Simulation summary

| crystal | space group | system | theory | remark | result |
|---|---|---|---|---|---|
| Ta2W2O11 | #166 | mobile electrons | r2SCAN with spin–orbit coupling | - | maximum PF/τ at 300 K 3.8 ×10¹⁰ W/(m K² s); maximum PF/τ at 600 K 13 ×10¹⁰ W/(m K² s); maximum PF/τ at 900 K 26 ×10¹⁰ W/(m K² s) |
| Cu2CdGeSeS3 | #8 | hole carriers | HSE06 with spin–orbit coupling | - | maximum PF/τ at 300 K 15 ×10¹⁰ W/(m K² s); maximum PF/τ at 600 K 45 ×10¹⁰ W/(m K² s); maximum PF/τ at 900 K 76 ×10¹⁰ W/(m K² s) |
| Cu2MgSiTe3S | Cm | holes | HSE06 with spin–orbit coupling | - | maximum PF/τ at 300 K 10 ×10¹⁰ W/(m K² s); maximum PF/τ at 600 K 34 ×10¹⁰ W/(m K² s); maximum PF/τ at 900 K 56 ×10¹⁰ W/(m K² s) |
| Ba2Sr3CaMg2Si4O16 | Pm | holes | r2SCAN with spin–orbit coupling | - | maximum PF/τ at 300 K 17 ×10¹⁰ W/(m K² s); maximum PF/τ at 600 K 25 ×10¹⁰ W/(m K² s); maximum PF/τ at 900 K 27 ×10¹⁰ W/(m K² s) |
| K2AgVS4 | #70 | hole carriers | HSE06 with spin–orbit coupling | - | maximum PF/τ at 300 K 9.6 ×10¹⁰ W/(m K² s); maximum PF/τ at 600 K 23 ×10¹⁰ W/(m K² s); maximum PF/τ at 900 K 37 ×10¹⁰ W/(m K² s) |
| SbSeS5 | #1 | hole carriers | r2SCAN with spin–orbit coupling | - | maximum PF/τ at 300 K 9.7 ×10¹⁰ W/(m K² s); maximum PF/τ at 600 K 11 ×10¹⁰ W/(m K² s); maximum PF/τ at 900 K 11 ×10¹⁰ W/(m K² s) |
| Sn6SiO8 | #216 | hole carriers | HSE06 with spin–orbit coupling | - | maximum PF/τ at 300 K 27 ×10¹⁰ W/(m K² s); maximum PF/τ at 600 K 41 ×10¹⁰ W/(m K² s); maximum PF/τ at 900 K 45 ×10¹⁰ W/(m K² s) |
| ScNbS4 | #12 | hole carriers | r2SCAN with spin–orbit coupling | The undoped crystal's own electrons and holes change the coefficient by 10 μV/K or more up to 10²⁰ per cm³ at 300 K, up to 10²⁰ at 600 K and up to 10²⁰ at 900 K, and the second set's often at heavier doping and lower temperature too. Those values, of which some even have their sign reversed, hang on the gap, and on giving electrons and holes the same relaxation time. r2SCAN usually makes a gap too narrow. HSE06 gives these bands a gap of 0.32 eV | highest power factor normalised by the relaxation time at 600 K with a Seebeck coefficient of magnitude no less than 100 microvolts per K 30 ×10¹⁰ W/(m K² s) |
| chalcopyrite zinc tin antimonide | - | hole carriers | r2SCAN with spin–orbit coupling | The undoped crystal's own electrons and holes change the coefficient by 10 μV/K or more up to 10¹⁸ per cm³ at 300 K, up to 10¹⁹ at 600 K and up to 10²⁰ at 900 K, and the second set's often at heavier doping and lower temperature too. Those values, of which some even have their sign reversed, hang on the gap, and on giving electrons and holes the same relaxation time. r2SCAN usually makes a gap too narrow | highest power factor normalised by the relaxation time at 600 K with a Seebeck coefficient of magnitude no less than 100 microvolts per K 13 ×10¹⁰ W/(m K² s); highest power factor normalised by the relaxation time at 900 K with a Seebeck coefficient of magnitude no less than 100 microvolts per K 28 ×10¹⁰ W/(m K² s) |
| HgGeSe | #31 | mobile electrons | r2SCAN with spin–orbit coupling | The undoped crystal's own electrons and holes change the coefficient by 10 μV/K or more up to 10¹⁹ per cm³ at 600 K and up to 10¹⁹ at 900 K, and the second set's often at heavier doping and lower temperature too. Those values hang on the gap, and on giving electrons and holes the same relaxation time. r2SCAN usually makes a gap too narrow. HSE06 gives these bands a gap of 0.45 eV | highest power factor normalised by the relaxation time at 300 K with a Seebeck coefficient of magnitude no less than 100 microvolts per K 6.9 ×10¹⁰ W/(m K² s); highest power factor normalised by the relaxation time at 600 K with a Seebeck coefficient of magnitude no less than 100 microvolts per K 23 ×10¹⁰ W/(m K² s); highest power factor normalised by the relaxation time at 900 K with a Seebeck coefficient of magnitude no less than 100 microvolts per K 62 ×10¹⁰ W/(m K² s) |
| KCuHfS3 | #63 | mobile electrons | HSE06 with spin–orbit coupling | - | maximum PF/τ at 300 K 17 ×10¹⁰ W/(m K² s); maximum PF/τ at 600 K 39 ×10¹⁰ W/(m K² s); maximum PF/τ at 900 K 55 ×10¹⁰ W/(m K² s) |
| Zn2InAsO6 | #15 | mobile electrons | HSE06 with spin–orbit coupling | - | maximum PF/τ at 300 K 2.1 ×10¹⁰ W/(m K² s); maximum PF/τ at 600 K 5.8 ×10¹⁰ W/(m K² s); maximum PF/τ at 900 K 11 ×10¹⁰ W/(m K² s) |
| Rb3IO5 | #63 | hole carriers | r2SCAN with spin–orbit coupling | The holes are so heavy that they may hop rather than move in bands, which the calculation assumes | maximum PF/τ at 300 K 4.9 ×10¹⁰ W/(m K² s); maximum PF/τ at 600 K 5.3 ×10¹⁰ W/(m K² s); maximum PF/τ at 900 K 4.9 ×10¹⁰ W/(m K² s) |
| TiCoRuAl | #216 | hole carriers | r2SCAN with spin–orbit coupling | The undoped crystal's own electrons and holes change the coefficient by 10 μV/K or more up to 10¹⁹ per cm³ at 300 K, up to 10²⁰ at 600 K and up to 10²⁰ at 900 K, and the second set's often at heavier doping and lower temperature too. Those values hang on the gap, and on giving electrons and holes the same relaxation time. HSE06 gives these bands a gap of 0.80 eV | highest power factor normalised by the relaxation time at 900 K with a Seebeck coefficient of magnitude no less than 100 microvolts per K 48 ×10¹⁰ W/(m K² s) |
| AgCN4H4 | #2 | hole carriers | HSE06 with spin–orbit coupling | - | maximum PF/τ at 300 K 9.1 ×10¹⁰ W/(m K² s); maximum PF/τ at 600 K 19 ×10¹⁰ W/(m K² s); maximum PF/τ at 900 K 27 ×10¹⁰ W/(m K² s) |
| Cs3OCl | #62 | mobile electrons | HSE06 with spin–orbit coupling | - | maximum PF/τ at 300 K 2.5 ×10¹⁰ W/(m K² s); maximum PF/τ at 600 K 7.3 ×10¹⁰ W/(m K² s) |
| LiScGeO4 | Pnma | electrons | HSE06 with spin–orbit coupling | - | maximum PF/τ at 300 K 3.0 ×10¹⁰ W/(m K² s); maximum PF/τ at 600 K 8.1 ×10¹⁰ W/(m K² s); maximum PF/τ at 900 K 14 ×10¹⁰ W/(m K² s) |
| 4H-zinc sulfide | - | mobile electrons | r2SCAN with spin–orbit coupling | - | maximum PF/τ at 300 K 1.8 ×10¹⁰ W/(m K² s); maximum PF/τ at 600 K 4.9 ×10¹⁰ W/(m K² s); maximum PF/τ at 900 K 8.9 ×10¹⁰ W/(m K² s) |
| rock-salt lead telluride | - | mobile electrons | r2SCAN with spin–orbit coupling | The undoped crystal's own electrons and holes change the coefficient by 10 μV/K or more up to 10¹⁸ per cm³ at 300 K, up to 10¹⁹ at 600 K and up to 10¹⁹ at 900 K, and the second set's often at heavier doping and lower temperature too. Those values hang on the gap, and on giving electrons and holes the same relaxation time. r2SCAN usually makes a gap too narrow. HSE06 gives these bands a gap of 0.20 eV | highest power factor normalised by the relaxation time at 300 K with a Seebeck coefficient of magnitude no less than 100 microvolts per K 4.4 ×10¹⁰ W/(m K² s); highest power factor normalised by the relaxation time at 600 K with a Seebeck coefficient of magnitude no less than 100 microvolts per K 16 ×10¹⁰ W/(m K² s); highest power factor normalised by the relaxation time at 900 K with a Seebeck coefficient of magnitude no less than 100 microvolts per K 52 ×10¹⁰ W/(m K² s) |
| BaCa4Se5 | C2/m | holes | r2SCAN with spin–orbit coupling | - | maximum PF/τ at 300 K 6.1 ×10¹⁰ W/(m K² s); maximum PF/τ at 600 K 16 ×10¹⁰ W/(m K² s); maximum PF/τ at 900 K 26 ×10¹⁰ W/(m K² s) |
| Ca2P2Se6 | #14 | mobile electrons | r2SCAN with spin–orbit coupling | - | maximum PF/τ at 300 K 13 ×10¹⁰ W/(m K² s); maximum PF/τ at 600 K 24 ×10¹⁰ W/(m K² s); maximum PF/τ at 900 K 28 ×10¹⁰ W/(m K² s) |
| Sc2GeSe4 | #227 | mobile electrons | r2SCAN with spin–orbit coupling | The undoped crystal's own electrons and holes change the coefficient by 10 μV/K or more up to 10¹⁸ per cm³ at 600 K and up to 10¹⁹ at 900 K, and the second set's often at heavier doping and lower temperature too. Those values, of which some even have their sign reversed, hang on the gap, and on giving electrons and holes the same relaxation time. r2SCAN usually makes a gap too narrow. HSE06 gives these bands a gap of 1.19 eV | maximum PF/τ at 300 K 32 ×10¹⁰ W/(m K² s); maximum PF/τ at 600 K 59 ×10¹⁰ W/(m K² s); maximum PF/τ at 900 K 72 ×10¹⁰ W/(m K² s) |
| LaGaOS2 | #57 | mobile electrons | HSE06 with spin–orbit coupling | - | highest power factor normalised by the relaxation time at 600 K with a Seebeck coefficient of magnitude no less than 100 microvolts per K 10 ×10¹⁰ W/(m K² s) |
| yttrium(III) selenide | #12 | hole carriers | HSE06 with spin–orbit coupling | - | maximum PF/τ at 300 K 5.3 ×10¹⁰ W/(m K² s); maximum PF/τ at 600 K 14 ×10¹⁰ W/(m K² s); maximum PF/τ at 900 K 25 ×10¹⁰ W/(m K² s) |
| Pt5InP | #123 | hole carriers | HSE06 with spin–orbit coupling | - | maximum PF/τ at 300 K 0.24 ×10¹⁰ W/(m K² s); maximum PF/τ at 600 K 0.54 ×10¹⁰ W/(m K² s); maximum PF/τ at 900 K 0.57 ×10¹⁰ W/(m K² s) |
| LiSr2ReO6 | I4/m | electrons | r2SCAN with spin–orbit coupling | - | maximum PF/τ at 300 K 13 ×10¹⁰ W/(m K² s); maximum PF/τ at 600 K 33 ×10¹⁰ W/(m K² s); maximum PF/τ at 900 K 41 ×10¹⁰ W/(m K² s) |
| AgMg2InSe4 | Cm | holes | r2SCAN with spin–orbit coupling | The undoped crystal's own electrons and holes change the coefficient by 10 μV/K or more up to 10¹⁸ per cm³ at 600 K and up to 10¹⁹ at 900 K, and the second set's often at heavier doping and lower temperature too. Those values, of which some even have their sign reversed, hang on the gap, and on giving electrons and holes the same relaxation time. r2SCAN usually makes a gap too narrow. HSE06 gives these bands a gap of 1.15 eV | maximum PF/τ at 300 K 13 ×10¹⁰ W/(m K² s); maximum PF/τ at 600 K 22 ×10¹⁰ W/(m K² s); maximum PF/τ at 900 K 28 ×10¹⁰ W/(m K² s) |
| Bi3InS6 | #36 | mobile electrons | HSE06 with spin–orbit coupling | - | maximum PF/τ at 300 K 7.1 ×10¹⁰ W/(m K² s); maximum PF/τ at 600 K 15 ×10¹⁰ W/(m K² s); maximum PF/τ at 900 K 21 ×10¹⁰ W/(m K² s) |
| Ba2Ta6O15(TeO3)2 | #12 | mobile electrons | HSE06 with spin–orbit coupling | - | highest power factor normalised by the relaxation time at 300 K with a Seebeck coefficient of magnitude no less than 100 microvolts per K 16 ×10¹⁰ W/(m K² s) |
| Ag2CdSiTe3Se | #8 | hole carriers | r2SCAN with spin–orbit coupling | The undoped crystal's own electrons and holes change the coefficient by 10 μV/K or more up to 10¹⁸ per cm³ at 600 K and up to 10¹⁹ at 900 K, and the second set's often at heavier doping and lower temperature too. Those values hang on the gap, and on giving electrons and holes the same relaxation time. r2SCAN usually makes a gap too narrow. HSE06 gives these bands a gap of 1.01 eV | maximum PF/τ at 300 K 12 ×10¹⁰ W/(m K² s); maximum PF/τ at 600 K 32 ×10¹⁰ W/(m K² s); maximum PF/τ at 900 K 48 ×10¹⁰ W/(m K² s) |
| Fe3Al2Si3 | P-1 | holes | r2SCAN with spin–orbit coupling | The undoped crystal's own electrons and holes change the coefficient by 10 μV/K or more up to 10¹⁹ per cm³ at 600 K and up to 10²⁰ at 900 K, and the second set's often at heavier doping and lower temperature too. Those values hang on the gap, and on giving electrons and holes the same relaxation time. HSE06 gives these bands a gap of 1.00 eV | maximum PF/τ at 300 K 9.5 ×10¹⁰ W/(m K² s); maximum PF/τ at 600 K 20 ×10¹⁰ W/(m K² s); maximum PF/τ at 900 K 26 ×10¹⁰ W/(m K² s) |
| LuRh3C | #221 | mobile electrons | r2SCAN with spin–orbit coupling | The undoped crystal's own electrons and holes change the coefficient by 10 μV/K or more up to 10²¹ per cm³ at 300 K, up to 10²¹ at 600 K and up to 10²¹ at 900 K, and the second set's often at heavier doping and lower temperature too. Those values, of which some even have their sign reversed, hang on the overlap, and on giving electrons and holes the same relaxation time. r2SCAN can close a real gap. HSE06 gives these bands no gap | maximum PF/τ at 300 K 1.9 ×10¹⁰ W/(m K² s); maximum PF/τ at 600 K 6.2 ×10¹⁰ W/(m K² s); maximum PF/τ at 900 K 8.0 ×10¹⁰ W/(m K² s) |